{"formula": "Ag16In7GaAl8Se32", "sg": "I-4", "xc": "HSEsol", "volume of the conventional unit cell [Å³]": 3246, "number of formula units Z": 2, "volume per atom [Å³]": 25.36}
{"formula": "CsIF", "sg": "I4/mmm, #139", "xc": "r2SCAN+rVV10", "unit-cell volume [Å³]": 397.1, "number of atoms in the cell": 12}
{"formula": "Mn6SiGeC2", "sg": "I-42m, #121", "xc": "SevenNet-l3i5 (machine-learned potential)", "unit cell volume [Å³]": 220.1, "number of formula units Z": 2, "volume per atom [Å³]": 11.01}
{"formula": "Sr2La2NiAlO8", "sg": "Cmmm, #65", "xc": "r2SCAN+U", "unit cell volume [Å³]": 360.4, "number of atoms in the cell": 28, "volume per atom [Å³]": 12.87}